DFT results

r2SCAN predicts that SnZr4Ge in P4/mcc, tetragonal has a total DOS at the Fermi energy calculated with SOC of 0.48 per eV per atom.
r2SCAN gives Ta3S2 in Aem2, orthorhombic a total DOS at the Fermi energy calculated with SOC of 0.07 per eV per atom and a cohesion energy calculated with SO coupling of 6.56 eV atom⁻¹.
r2SCAN predicts that Zr2AuGe2 in P4/mbm has a total DOS at the Fermi energy calculated with SOC of 0.34 per eV per atom.
r2SCAN predicts that Re2Ho in P63/mmc, hexagonal has a total DOS at the Fermi energy calculated with SOC of 0.71 per eV per atom.
r2SCAN gives Pt4NbMg3 in P4/mmm, tetragonal a total DOS at the Fermi energy calculated with SOC of 0.37 per eV per atom and a cohesion energy calculated with SO coupling of 4.83 eV atom⁻¹.
r2SCAN gives TaTiGe in P-62m, hexagonal a total DOS at the Fermi energy calculated with SOC of 0.58 per eV per atom.
r2SCAN predicts that Sr3Pt2P3 in Cmcm has a total DOS at the Fermi energy calculated with SOC of 0.29 per eV per atom.
r²SCAN+rVV10 predicts that HgK3O in P21/m, monoclinic has a total DOS at the Fermi energy calculated with SOC of 0.14 per eV per atom.
r2SCAN predicts that Sc3PdAu2 in P4/mmm has a total DOS at the Fermi energy calculated with SOC of 0.58 per eV per atom.
r2SCAN predicts that SnCuIrMg in F-43m, cubic has a total DOS at the Fermi energy calculated with SOC of 0.39 per eV per atom.
r2SCAN gives CuPt2Ba3 in Pnma, orthorhombic a total DOS at the Fermi energy calculated with SOC of 0.57 per eV per atom.
r2SCAN predicts that Sn3Ir2RhLa3 in P-62m, hexagonal has a total DOS at the Fermi energy calculated with SOC of 0.68 per eV per atom.